Calculated properties

- Ca3TaN3 [Cmcm, #63]: r²SCAN cell volume per atom 17.1 Å3/atom
- gallium(III) telluride (Ga2Te3) [Cmcm, #63]: r2SCAN+rVV10 cell volume per atom 33.0 Å3/atom